Simulation summary

Crystal; Symmetry; System; experimental value; Functional; Remark; Result
CrPt2Au; P4/mmm, tetragonal; -; -; r²SCAN+SOC; -; spin-only saturation magnetization μ₀M_s 0.64 T
Ag10CoNi; I4/mmm; -; -; PBEsol; -; total magnetic moment per atom 0.2 μB per atom
TiTa2W2Mo4; C2/m, monoclinic; -; -; r²SCAN; -; density of states at the Fermi energy 0.50 per eV per atom
BaRhIrZn; R3m, rhombohedral; -; -; r²SCAN; -; "imaginary part of the dielectric constant due to interband transitions at 0.5 eV 23; imaginary part of the dielectric constant due to interband transitions at 0.75 eV 22; imaginary part of the dielectric constant due to interband transitions at 1 eV 16; imaginary part of the dielectric constant due to interband transitions at 1.25 eV 16; imaginary part of the dielectric constant due to interband transitions at 1.5 eV 15; imaginary part of the dielectric constant due to interband transitions at 2 eV 15"
NiPtBi2; P-3m1, trigonal; -; -; r²SCAN; -; V/N 21 Å3/atom
CsLiAc2Se4; Cmcm, orthorhombic; -; -; r²SCAN+rVV10; -; "magnitude of e²qQ/h at the Li site 0.052 MHz; position of the highest-frequency peak in the lithium NQR spectrum 0.026 MHz; Vzz at the Ac nucleus 5.79 ×10²¹ V/m²; (Vxx − Vyy)/Vzz at the Ac site 0.53"
Sc2O2S; C2/c, monoclinic; -; -; PBEsol; -; "lowest zone-center optical phonon frequency (negative if imaginary) 93.86 cm⁻¹; average high-frequency dielectric constant 6.649; mean long-wavelength refractive index 2.579"
LiCaPO4; P31c, trigonal; -; -; HSE06; -; theoretical VBM–CBM gap 6.9 eV
BaAu3Ga2; P6/mmm, hexagonal; in the unit cell of BaPd3Ga2; -; PBEsol; -; "lowest zone-center optical phonon frequency (negative if imaginary) 48.46 cm⁻¹; phonon-induced electrical resistivity parallel to the basal plane at 300 K 44.48 μΩ-cm; c-axis resistivity due to electron-phonon scattering at 300 K 19.87 μΩ-cm; electron-phonon coupling constant λ 0.709; electron mean free path λ (300 K) 4.497 nm"
CoSc7Cl12; R-3, rhombohedral; -; -; r²SCAN+SOC; The undoped crystal's own electrons and holes change the coefficient by 10 μV/K or more up to 10¹⁹ per cm³ at 300 K, up to 10²¹ at 600 K and up to 10²¹ at 900 K, and the second set's often at heavier doping and lower temperature too. Those values hang on the gap, and on giving electrons and holes the same relaxation time. r2SCAN usually makes a gap too narrow. HSE06 gives these bands a gap of 0.65 eV; "undoped thermopower at 300 K with ∇T along a 412 μV/K; undoped thermopower at 600 K with ∇T along a 266 μV/K; undoped thermopower at 900 K with ∇T along a 210 μV/K; undoped thermopower at 300 K with ∇T along c 214 μV/K; undoped thermopower at 600 K with ∇T along c 102 μV/K; undoped thermopower at 900 K with ∇T along c 65 μV/K"
Pd3Au3InAl2; P-62m, hexagonal; -; -; r²SCAN; -; "magnitude of e²qQ/h at the In site 207 MHz; position of the highest-frequency peak in the indium NQR spectrum 34.6 MHz; Vzz at the Al nucleus 2.48 ×10²¹ V/m²; (Vxx − Vyy)/Vzz at the Al site 0.00; magnitude of e²qQ/h at the Al site 8.78 MHz; position of the highest-frequency peak in the aluminum NQR spectrum 2.63 MHz"
silver containing dissolved lithium at 500 kelvin; -; -; -; r²SCAN; -; "GB segregation free energy -0.074 eV; segregation energy at the most favourable site -0.082 eV; ΔV per solute atom -2.416 Å^3"
AlSbO3; P212121, orthorhombic; -; -; r²SCAN+rVV10; -; "44 component of the elastic stiffness tensor in Voigt notation 15.7 GPa; 55 component of the elastic stiffness tensor in Voigt notation 32.1 GPa; 66 component of the elastic stiffness tensor in Voigt notation 29.9 GPa"
BaSiF; R-3m; -; -; PBEsol; -; V/N 22 Å3/atom
RhAsP; P21, monoclinic; -; -; r²SCAN; -; electron effective mass m* 1.60 m_0
Li2PaF6; P-31m, trigonal; -; -; r²SCAN; -; hole effective mass along the c axis 45 m_0
Ga2GeTe; I-42d, tetragonal; -; -; HSEsol; -; "theoretical smallest valence-to-conduction band separation at the same k-point 1.10 eV; crystallographic density Dx 5.45 g/cm3; E_compound − E_competing phases -15 meV/atom"
VMoCr2; Fm-3m, cubic; -; -; r²SCAN+SOC; -; spin-only saturation magnetization μ₀M_s 0.13 T
CaSO4; I-4, tetragonal; -; CaSO4 (insoluble anhydrite, Cmcm): formation enthalpy = -1434.1 kJ/mol (298.15 K); r²SCAN; -; heat of formation -2.2 eV/atom
double perovskite Sr2LuIrO6; -; -; -; HSE06; -; theoretical VBM–CBM gap 0.8 eV
CsRbCd2P2 (11-20); P-3m1, trigonal; slab thickness = 4.4 Å; -; r²SCAN+D4+SOC; -; specific surface energy 0.4 J m⁻²
Al2SeSBr2; P-1, triclinic; -; -; SCAN+rVV10; -; heat of formation -1.3 eV/atom
Ba3Pb2ThO9; P-3m1, trigonal; -; -; r²SCAN; -; "ab-plane hole mass 0.78 m_0; hole effective mass along the c axis 0.81 m_0"
YZn3Cu2; Cmmm; -; -; PET-OMat-S (machine-learned potential); -; lowest zone-center optical phonon frequency (negative if imaginary) 64.36 cm⁻¹
Ca2HfZrO6; P21/c, monoclinic; electrons as charge carriers; -; r²SCAN+SOC; -; "(PF/τ)_max (300 K) 13 ×10¹⁰ W/(m K² s); (PF/τ)_max (600 K) 39 ×10¹⁰ W/(m K² s); (PF/τ)_max (900 K) 63 ×10¹⁰ W/(m K² s)"
Fe5Si; C2/m, monoclinic; -; -; r²SCAN; -; crystallographic density Dx 7.37 g/cm3
BaGaPaO5; C2/c, monoclinic; -; -; r²SCAN; has imaginary modes; "lowest phonon frequency ω_min (imaginary shown as negative) -13 cm⁻¹; high-frequency edge of the phonon DOS 787 cm⁻¹"
BaZrN2; P4/nmm, tetragonal; Al on the Zr site (AlZr); -; HSE06; -; "(0/-) thermodynamic transition level above the valence band edge 0.65 eV; (0/-) thermodynamic transition level below the conduction band edge 1.42 eV"
ScAuZn2; F-43m, cubic; -; -; r²SCAN; -; "G-modulus 25.7 GPa; elastic modulus 71.4 GPa; Poisson's ratio ν 0.39; crystallographic density Dx 9.35 g/cm3; bulk modulus 108 GPa; universal elastic anisotropy (AU) 4.5"
AgZr2TeO8; C2/m, monoclinic; -; -; r²SCAN; -; maximum spin moment within an atomic sphere 0.44 Bohr magnetons
Ta2FeAl3; Pbcm, orthorhombic; -; -; r²SCAN; -; total magnetic moment per atom 0.0 μB per atom
V3CoNi4; I4/mmm, tetragonal; -; -; r²SCAN+SOC; -; "orbital magnetic moment of cobalt with spins along c 0.056 Bohr magnetons; mL(Co) with spins along the a direction 0.056 Bohr magnetons; mL(Ni) with spins along the a direction 0.013 Bohr magnetons"